formula, space group, theory, result
MoAl₅, #182, GGA-PBE, cell volume V (Z = 2) 185.7 Å³; volume per atom 15.47 Å³
tetragonal SiS₂, #122, SevenNet-l3i5 (machine-learned potential), cell volume V 279.7 Å³; number of atoms in the cell 12
CoAuSi₂, #26, GGA-PBE, cell volume V 114.0 Å³; number of formula units Z 2; volume per atom 14.25 Å³
Pd₃NiSi₂, #115, r²SCAN, cell volume V 87.49 Å³; number of atoms in the cell 6; volume per atom 14.58 Å³
Sr₂AgAuO₄, #12, PBEsol+D3(BJ), cell volume V 238.3 Å³; number of formula units Z 2; volume per atom 14.89 Å³
K₂TaSbO₆, #123, r²SCAN, cell volume V 126.0 Å³; number of atoms in the cell 10
Y₂UO₆, #71, r2SCAN+D4, cell volume V 223.2 Å³; number of formula units Z 2
TiWO₅, #31, PET-OMAD-S (machine-learned potential), cell volume V (14 atoms) 183.0 Å³; volume per atom 13.07 Å³
kyanite (Al₂SiO₅), -, HSE, cell volume V 293.4 Å³; number of atoms in the cell 32
TlCuPuBr6, C2/c, r2SCAN+U+rVV10, cell volume V 1180 Å³; number of atoms in the cell 36; volume per atom 32.78 Å³
CoTeCl, P3m1, r2SCAN+rVV10, cell volume V 64.98 Å³; number of formula units Z 1
Ga₄C₂SSe, #82, HSE12s, cell volume V 260.7 Å³; number of formula units Z 2
black orthorhombic CsPbI₃, -, HSE, cell volume V 950.3 Å³; number of atoms in the cell 20
CsMoCl3, P-6m2, r2SCAN+rVV10, cell volume V (10 atoms) 264.0 Å³
Mn₄AlGa₃Ge₄, #107, r²SCAN, cell volume V 361.6 Å³; number of atoms in the cell 24; volume per atom 15.07 Å³
Ga4P2AsSb, P-42m, r²SCAN, cell volume V 182.8 Å³; number of atoms in the cell 8